GGA-PBEsol predicts that the Nb-V-Pd compound Nb$_{6}$VPd (space group I4/mmm, #139) has a unit cell volume (Z = 2) of 266.4 Å³. r²SCAN gives the Ho-Ti-Fe-Co compound HoTiFe$_{8}$Co$_{3}$ (space group Imm2, #44) a volume of the conventional unit cell (Z = 2) of 340.6 Å³.